First-principles data

compound, symmetry, system, functional, remark, maximum zone-center phonon frequency (no LO-TO splitting) [cm-1]
AgGaSe2O8, C2/m, -2% biaxial strain in the (001) plane, PBEsol, without LO-TO splitting, 921